First-principles data

1. Cu$_{6}$ThO$_{8}$ (Fm$\bar{3}$m, no. 225): r2SCAN+U net moment per formula unit 0.00 μB
2. MnZnCl2Br2 (C2/m): DFT-PBE (remark: another spin order may be lower) net moment per formula unit 5.00 μB
3. MgRu (P41): DFT-r2SCAN (remark: the magnetic order is undecided) net moment per formula unit 0.00 μB
4. LuPd2Ag2 (C2/m): DFT-r2SCAN net moment per formula unit 0.00 μB
5. SnSi7 (P-43m): r2SCAN+rVV10 net moment per formula unit 0.00 μB
6. Ag$_{2}$HgSiSe$_{3}$S (Pmn2$_{1}$, no. 31): r2SCAN+rVV10 net moment per formula unit 0.00 μB
7. TaPd3H (I4mm): DFT-r2SCAN (remark: the magnetic order is undecided) net moment per formula unit 0.42 μB
8. YIr$_{2}$P (I4$_{1}$/amd, no. 141): DFT-r2SCAN net moment per formula unit 0.00 μB
9. SrAg$_{2}$ (Imma, no. 74): DFT-r2SCAN net moment per formula unit 0.00 μB
10. CaCuBi (P6$_{3}$/mmc, no. 194): DFT-PBE net moment per formula unit 0.00 μB
11. Hf2Zr2C3 (C2/m): DFT-r2SCAN net moment per formula unit 0.00 μB
12. Cu$_{9}$Ge (P$\bar{1}$, no. 2): DFT-r2SCAN net moment per formula unit 0.00 μB
13. Cs$_{4}$PbMg$_{3}$I$_{12}$ (R$\bar{3}$m, no. 166): DFT-r2SCAN net moment per formula unit 0.00 μB
14. AuNi3 (Pmmm): revTPSS (remark: another spin order may be lower) net moment per formula unit 1.79 μB
15. CsSrAsO3 (P3): DFT-r2SCAN net moment per formula unit 0.00 μB
16. Pd$_{7}$Au$_{4}$Cd (P$\bar{1}$, no. 2): DFT-r2SCAN net moment per formula unit 0.00 μB
17. Cu$_{3}$HfTe$_{4}$ (P2$_{1}$/m, no. 11): rev-vdW-DF2 net moment per formula unit 0.00 μB
18. AcFe$_{2}$PaO$_{8}$ (I$\bar{4}$m2, no. 119): r2SCAN+U net moment per formula unit 0.00 μB
19. Co$_{2}$Pt$_{5}$Ni$_{3}$ (C2/m, no. 12): DFT-r2SCAN (remark: another spin order may be lower) net moment per formula unit 8.73 μB
20. CuCo2FeO5 (P21/m): r2SCAN+U net moment per formula unit 0.00 μB
21. Mo$_{2}$O$_{3}$(PO$_{4}$)$_{2}$ (Pc, no. 7): r2SCAN+U net moment per formula unit 0.00 μB
22. CuNi$_{3}$I$_{8}$ (C2/m, no. 12): PBE+D3(BJ) (remark: another spin order may be lower) net moment per formula unit 5.24 μB
23. KNa3Ga4Se6 (C2/m): r2SCAN+rVV10 net moment per formula unit 0.00 μB
24. Zr$_{3}$Mn$_{8}$Al (Cm, no. 8): DFT-r2SCAN net moment per formula unit 0.1 μB